La6In2AlGe [F222] by r2SCAN meta-GGA -> unit cell volume 1222 Å³, number of formula units Z 4